Calculated properties

MnCo$_2$As in #225 by r2SCAN => ΔE$_{hull}$ 60 meV atom⁻¹, cohesive energy 4.08 eV atom⁻¹, DOS(E$_F$) 0.28 per eV per atom, band value of the electronic specific heat coefficient 2.64 mJ/(mol K²), ρ 8.72 g/cc
VMo3S7Se in P3m1 by PBEsol+DMFT => Sommerfeld parameter γ 12.31 mJ/(mol K²)
Ir4PdIn5 in P4/mmm by r2SCAN => ΔE$_{hull}$ 48 meV atom⁻¹, cohesive energy 4.70 eV atom⁻¹, DOS(E$_F$) 0.30 per eV per atom, band value of the electronic specific heat coefficient 7.0 mJ/(mol K²), ρ 14.25 g/cc, formation energy with SOC -0.217 eV atom⁻¹
Ti$_2$Co$_3$Al in #123, -1.5% biaxial strain in the (001) plane by PBEsol+DMFT => Sommerfeld parameter γ 27.822 mJ/(mol K²)
Ti$_2$TaMo in #71 by r2SCAN => ΔE$_{hull}$ 18 meV atom⁻¹, cohesive energy 5.82 eV atom⁻¹, DOS(E$_F$) 1.10 per eV per atom, band value of the electronic specific heat coefficient 10.40 mJ/(mol K²), ρ 9.23 g/cc, formation energy with SOC -0.086 eV atom⁻¹
Nb$_3$S$_2$ in #139 by PBEsol+DMFT => Sommerfeld parameter γ 4.730 mJ/(mol K²)
ScHfSb$_2$ in #166 by r2SCAN => ΔE$_{hull}$ 68 meV atom⁻¹, cohesive energy 4.67 eV atom⁻¹, DOS(E$_F$) 0.50 per eV per atom, band value of the electronic specific heat coefficient 4.68 mJ/(mol K²), ρ 7.83 g/cc, formation energy with SOC -0.805 eV atom⁻¹
CaAl$_6$ in #125 by r2SCAN => ΔE$_{hull}$ 77 meV atom⁻¹, cohesive energy 3.45 eV atom⁻¹, DOS(E$_F$) 0.29 per eV per atom, band value of the electronic specific heat coefficient 4.83 mJ/(mol K²), ρ 2.41 g/cc
Sr$_3$Ga$_2$Ge$_2$ in #12 by r2SCAN => ΔE$_{hull}$ 75 meV atom⁻¹, cohesive energy 3.31 eV atom⁻¹, DOS(E$_F$) 0.37 per eV per atom, band value of the electronic specific heat coefficient 6.16 mJ/(mol K²), ρ 4.68 g/cc
Y3Pd4Al7 in C2/m by r2SCAN => ΔE$_{hull}$ 30 meV atom⁻¹, cohesive energy 4.69 eV atom⁻¹, DOS(E$_F$) 0.47 per eV per atom, band value of the electronic specific heat coefficient 15.5 mJ/(mol K²), ρ 5.71 g/cc
non-crystalline Si$_{0.45}$Al$_{0.32}$P$_{0.23}$O$_{1.96}$ by r²SCAN+rVV10 (remark: a learned potential made the glass) => vibrational entropy at 300 K 1.72 k_B per atom, energy of zero-point motion 102 meV atom⁻¹
Cu$_3$MgFe$_2$O$_8$ in #166 by r²SCAN+U => ΔE$_{hull}$ 60 meV atom⁻¹, DOS(E$_F$) 0.24 per eV per atom, band value of the electronic specific heat coefficient 8.0 mJ/(mol K²), ρ 5.29 g/cc
Mg$_7$Ag$_2$Zn$_2$ in #44 by r2SCAN => ΔE$_{hull}$ 86 meV atom⁻¹, cohesive energy 1.93 eV atom⁻¹, DOS(E$_F$) 0.34 per eV per atom, band value of the electronic specific heat coefficient 8.7 mJ/(mol K²), ρ 3.92 g/cc
Ga-substituted NiBi$_3$ (7 of 24 Bi sites) by r2SCAN (remark: it fails the test of stability) => ΔV/V on formation from the elements -0.453 %, formation enthalpy ΔH$_f$ -0.00293 eV/atom, ΔE vs. competing phases 0.18 eV/atom
amorphous Ni50B40Mo10 by r2SCAN (remark: a learned potential made the glass) => vibrational entropy at 300 K 2.57 k_B per atom, energy of zero-point motion 60.6 meV atom⁻¹
Mn$_2$PdCuN in #123 by r2SCAN => ΔE$_{hull}$ 76 meV atom⁻¹, cohesive energy 4.23 eV atom⁻¹, DOS(E$_F$) 0.27 per eV per atom, band value of the electronic specific heat coefficient 3.25 mJ/(mol K²), ρ 7.98 g/cc